r2SCAN and r2SCAN+rVV10 predicts that hexagonal CdSe [P6<sub>3</sub>mc] has an optical dielectric constant of 6.45, an ionic dielectric constant ε<sub>ion</sub> of 3.28, a refractive index (RI) of 2.54, an optical anisotropy Δn of 0.003, an electronic zero-frequency reflectivity R(0) of 0.189 and an electronic dipole polarizability of 8.74 Å³ per formula unit. Experimentally, CdSe (phase not stated) has an electronic permittivity of 6.2 (optical frequency). Experimentally, CdSe (wurtzite, P63mc) has a refractive index of 2.55 (at 860 nm) and a size of the birefringence of 0.019 (single crystal).